Computed values

Formula & Space group & Functional & Remark & Result \\
\hline
TiNbGaAl & Pmmm & HSE & - & conventional cell volume 63.94 Å³; number of formula units Z 1; volume per atom 15.99 Å³ \\
Cs2WBr6 & No. 225 & GGA-PBEsol & doubtful: a missing or small moment may come from starting with too little spin, or none & conventional cell volume 1176 Å³; number of atoms in the cell 36 \\
CdBi2Se & P63/mmc & r2SCAN+rVV10 & - & conventional cell volume (8 atoms) 276.7 Å³; volume per atom 34.59 Å³ \\
RbIBrCl & Pnma & r2SCAN+rVV10 & - & conventional cell volume (16 atoms) 544.5 Å³; volume per atom 34.03 Å³ \\
Ba4As2Se & No. 227 & HSE & - & conventional cell volume 2554 Å³; number of atoms in the cell 56; volume per atom 45.61 Å³ \\
MgGa2ZrN4 & No. 160 & r2SCAN+rVV10 & - & conventional cell volume (hexagonal axes) 287.5 Å³; number of formula units Z 3 \\
TiNb2WCo2 & No. 107 & GGA-PBEsol & - & conventional cell volume (24 atoms) 346.3 Å³ \\
K3P & P63/mmc & r²SCAN & - & conventional cell volume (Z = 2) 280.1 Å³ \\